DFT results

[DFT (r2SCAN)] Ir3MnSc2Si4 (P-4m2, #115): magnetic moment = 0.00 μB per formula unit
[r2SCAN+rVV10] UCuCl6 (Cm, #8): net magnetic moment = 0.00 μB/formula unit
[r2SCAN+rVV10] SnBi2S5 (C2/m, #12): net moment per formula unit = 0.00 μB
[DFT (r2SCAN)] Hg2MnTh6 (P-62m, #189): total spin moment = 1.43 μB per formula unit
[DFT (PBE)] Mg2NCl (R-3m): magnetic moment per formula unit = 0.00 μB
[r2SCAN+rVV10] NaPS3 (R3c, #161): magnetic moment = 0.00 μB per formula unit
[DFT (PBE)] InCo2Ca2 (C2, #5): total magnetic moment = 0.00 μB/formula unit
[DFT (r2SCAN)] Co4Mn2GeSb (R-3m, #166) (remark: another spin order may be lower): total magnetic moment = 11.00 μB per formula unit
[DFT (r2SCAN)] CuTi2N (P63/mmc, #194): net magnetic moment = 0.00 μB per formula unit
[DFT (r2SCAN)] PuSrGe (P4/nmm, #129): total magnetic moment = 6.0 μB per formula unit
[DFT (r2SCAN)] WTaRbO6 (Imma, #74): total spin moment = 0.00 μB per formula unit
[r2SCAN+D3(BJ)] V2ZrS5Te (P3m1) (remark: another spin order may be lower): net magnetic moment = 1.99 μB/formula unit